* Ti3TaFe8 intermetallic (R3m): r2SCAN magnetic moment per formula unit 14.14 μB
* BN6P3 (P1): r2SCAN magnetic moment per formula unit 0.00 μB
* ZnB4Sb3 (Cmcm): r2SCAN+rVV10 magnetic moment per formula unit 0.00 μB
* Zr2N2Se (P63/mmc): r2SCAN magnetic moment per formula unit 0.00 μB
* rubidium scandium oxide (RbSc15O4) (P-6m2): r2SCAN (remark: the magnetic order is undecided) magnetic moment per formula unit 7.85 μB
* MgSn4Sb (P6/mmm): r2SCAN+rVV10 magnetic moment per formula unit 0.00 μB
* Cu7K40O16SbSe8 (Fmm2): HSEsol magnetic moment per formula unit 0.00 μB
* BC3Re6 (P-6m2): r2SCAN magnetic moment per formula unit 0.00 μB
* ZrIn3 intermetallic (Pm-3m): r2SCAN magnetic moment per formula unit 0.00 μB
* AlF3H2O2Pb (P-1): r2SCAN+rVV10 magnetic moment per formula unit 0.00 μB
* lithium gold germanide (Li5Au2Ge2) (P-3m1): r2SCAN magnetic moment per formula unit 0.00 μB
* NiCoAl2O6 (R3): r2SCAN+U magnetic moment per formula unit 3.0 μB
* vanadium germanide (V7Ge) (Pm-3): r2SCAN+rVV10 magnetic moment per formula unit 0.00 μB
* KYb(CO3)2 (C2/c): r2SCAN magnetic moment per formula unit 1.0 μB
* CeIn2Bi intermetallic (P4/mmm): r2SCAN (remark: the magnetic order is undecided) magnetic moment per formula unit 0.00 μB
* ClF7Sn2 (P-4m2): r2SCAN+rVV10 magnetic moment per formula unit 0.00 μB
* As2MgSe6Zr (R3): r2SCAN+rVV10 magnetic moment per formula unit 0.00 μB
* barium iron niobium oxide (Ba2FeNbO6) (Fm-3m): r2SCAN (remark: not the ground state) magnetic moment per formula unit 5.0 μB
* strontium silver fluoride (SrAgF6) (P-1): r2SCAN magnetic moment per formula unit 0.00 μB
* strontium cobalt oxide (Sr4CoO5) (Pmmm): r2SCAN magnetic moment per formula unit 0.00 μB
* Cu2F6Ge (P4_2/mnm): r2SCAN magnetic moment per formula unit 0.00 μB
* Cd2GeP4Si (I-4): HSE06 magnetic moment per formula unit 0.00 μB
* nickel manganese sulfide (Ni2MnS2) (P-3m1): r2SCAN magnetic moment per formula unit 3.11 μB
* Be6O8Si (Pmn2_1): r2SCAN magnetic moment per formula unit 0.00 μB
* GeSi2O6 (I212121): r2SCAN magnetic moment per formula unit 0.00 μB
* Gd9Co7In14 (Fm-3m): PBE+U (remark: another spin order may be lower) magnetic moment per formula unit 62.34 μB
* yttrium copper sulfide (YCuS2) (P3m1): r2SCANh magnetic moment per formula unit 0.00 μB
* Na6PdF8 (Fm-3m): r2SCAN magnetic moment per formula unit 0.00 μB
* manganese copper germanide (MnCuGe) (R3m): r2SCAN magnetic moment per formula unit 4.01 μB
* RbMo3O6S2 (C2/m): r2SCAN magnetic moment per formula unit 0.00 μB
* HgO (F-43m): r2SCAN+rVV10 magnetic moment per formula unit 0.00 μB
* Ca2MnRh2 intermetallic (Immm): r2SCAN magnetic moment per formula unit 0.00 μB